{"compound": "NaYMgMoO₆", "space_group": "P2₁, no. 4", "method": "DFT-r2SCAN", "conventional cell volume (20 atoms) [Å³]": 227.4}
{"compound": "In₂AlP₂As", "space_group": "Cm, no. 8", "method": "PET-OMAD-S (machine-learned potential)", "unit-cell volume [Å³]": 587.3, "number of formula units Z": 4}
{"compound": "CoAgCu₂", "space_group": "Cmmm, no. 65", "method": "DFT-PBE", "cell volume [Å³]": 106.0, "number of atoms in the cell": 8}
{"compound": "Rb₃Mo₂Cl₉", "space_group": "R3m, no. 160", "method": "r2SCAN+U+rVV10", "cell volume (hexagonal axes) [Å³]": 1140, "number of atoms in the cell": 42, "volume per atom [Å³]": 27.15}
{"compound": "SrMgVN3", "space_group": "P21", "method": "DFT-PBEsol", "conventional cell volume [Å³]": 170.2, "number of formula units Z": 2, "volume per atom [Å³]": 14.18}
{"compound": "TmLuPdPt", "space_group": "F4̄3m, no. 216", "method": "DFT-PBE", "cell volume V [Å³]": 326.7, "number of formula units Z": 4}
{"compound": "Sb4SeSTe4", "space_group": "Pm", "method": "r2SCAN+rVV10", "volume of the unit cell (10 atoms) [Å³]": 309.8}
{"compound": "Sn₆B₃O₉BrCl₂", "space_group": "R3, no. 146", "method": "SevenNet-0 (machine-learned potential)", "cell volume (hexagonal axes) [Å³]": 1217, "number of atoms in the cell": 63, "volume per atom [Å³]": 19.32}